DFT results

BGa2Rh2Sr in P4/mmm, No. 123 by DFT (r2SCAN) -> net magnetic moment μ 0.06 μB/atom
CsMnCl3·2H2O in Pcca, No. 54 by r²SCAN+U (remark: without LO-TO splitting) -> highest phonon wavenumber at q = 0 (without LO–TO splitting) 3554 cm-1
Cu5NiPt2(11-20) in R3m, No. 160, 3.9 Å thick film by PBEsol+DMFT -> largest lasting magnetic moment of any d shell in the paramagnetic regime 0.716 Bohr magnetons, maximum short-time (τ = 0) d-shell moment 1.028 Bohr magnetons
As3BiLa2Rh4 in P-4m2, No. 115 by DFT (r2SCAN) -> reflectivity at 450 nm 42 %, reflectivity at 550 nm 44 %, reflectivity at 633 nm 47 %, reflectivity at 650 nm 47 %
C6H4LiNO3 in C2/c, No. 15 by hybrid DFT (HSE06) -> calculated lowest direct bandgap 3.94 eV, calculated band gap in the presence of spin-orbit coupling 3.86 eV
HfO3Sr in Pnma, No. 62, negative charge carriers (e⁻) by r²SCAN + SOC -> maximum power factor per unit relaxation time (PF/τ) for Seebeck magnitudes ≥ 100 μV/K at room temperature 7.8 ×10¹⁰ W/(m K² s), maximum power factor per unit relaxation time (PF/τ) for Seebeck magnitudes ≥ 100 μV/K at 600 K 29 ×10¹⁰ W/(m K² s)
Li3Sn4Zn2(10-17) in P63/mmc, No. 194 by r²SCAN+rVV10 -> surface energy γ 0.83 J/m^2
Pr2CoPtO6 in P21/c by hybrid DFT (HSE06) (remark: 4f levels left out) -> calculated electronic band gap 3.29 eV